| Formula | Symmetry | Theory | Result |
|---|---|---|---|
| ZnSb2 | Pna21 | DFT-HSE06 | calculated lowest direct bandgap 1.33 eV |
| K3CeBi3S8 | R-3m | DFT-HSE06 | calculated lowest direct bandgap 2.27 eV; calculated band gap with SOC 2.00 eV; calculated Eg^dir (with SOC) 2.13 eV |
| NH4Sn(SO4)F | P21/c | r2SCAN+rVV10 | calculated lowest direct bandgap 4.54 eV; calculated band gap with SOC 4.44 eV |
| Cs3AtO4 | Imm2 | DFT-HSE06 | calculated lowest direct bandgap 3.21 eV; calculated band gap with SOC 3.02 eV; calculated Eg^dir (with SOC) 3.05 eV |